Calculated properties

| crystal | space group | functional | colour parameter L* | CIELAB red-green coordinate a* | colour coordinate b* | metric chroma C*ab |
|---|---|---|---|---|---|---|
| Sc2IrSi3 | Cm | r2SCAN | 78 | 3 | 2 | 4 |
| Y3Mg3Pt2Ag | P-62m | r2SCAN | 82 | -3 | 7 | 7 |
| MgCuSi | P4/nmm | r2SCAN | 61 | 30 | -19 | 35 |
| ZrPd5Au2 | Pbam, #55 | r2SCAN | 80 | 2 | 1 | 2 |
| Pd8ZnBi2 | C2/m, #12 | r2SCAN | 81 | 0.00 | 3 | 3 |
| Tm2NiAs2 | P63/mmc, #194 | r2SCAN | 70 | -2 | 1 | 2 |
| La2MgCu4Al3 | P-4m2, #115 | r2SCAN | 78 | 2 | 0.00 | 2 |
| CuPdO2 | Pmmm | r2SCAN+U | 64 | -1 | 13 | 13 |
| Zr2VAg | P4/mmm, #123 | r2SCAN | 77 | 3 | 1 | 3 |
| NiPd2As4 | C2/m, #12 | r2SCAN | 83 | 1 | 4 | 4 |
| Ca4Cd3In | I4/mmm, #139 | r2SCAN | 77 | -4 | -6 | 8 |
| Y3RhPd2 | P4/mmm | r2SCAN | 74 | 3 | 13 | 13 |
| Ag5Au2Zn4 | C2/m, #12 | r2SCAN | 89 | 5 | 8 | 9 |
| PdAgZn2 | Fm-3m, #225 | r2SCAN | 95 | -9 | 40 | 41 |
| Ta2FeNi | Amm2, #38 | r2SCAN | 79 | 0.00 | 1 | 1 |
| Y2Ni2Cu3 | C2/m, #12 | r2SCAN | 81 | 0.00 | 3 | 3 |
| Ta2MnFeIr2Zn2 | P-4m2, #115 | r2SCAN | 75 | 0.00 | 0.00 | 0.00 |
| DyCu4In | F-43m, #216 | r2SCAN | 87 | 0.00 | 6 | 6 |
| LiCa2Rh3 | R-3m | r2SCAN | 82 | -3 | 1 | 3 |
| MgAgIn2 | I4/mmm, #139 | r2SCAN | 94 | 0.00 | 0.00 | 0.00 |
| La4P2SeCl | P2/m, #10 | r2SCAN+rVV10 | 41 | -2 | -20 | 20 |
| Mg2RuZn | Imm2, #44 | r2SCAN | 72 | 4 | 0.00 | 4 |
| Pt2FeAl | Pmmn, #59 | r2SCAN | 80 | 0.00 | 3 | 4 |
| LaYIn2 | Fm-3m, #225 | r2SCAN | 82 | 3 | -3 | 4 |
| YVFe4 | F-43m, #216 | r2SCAN | 83 | 1 | 6 | 6 |
| Mg2CuSi | Amm2, #38 | r2SCAN | 84 | -2 | -4 | 4 |
| Sr2Zn5Sn3 | Ibam, #72 | r2SCAN | 80 | -1 | 0.00 | 1 |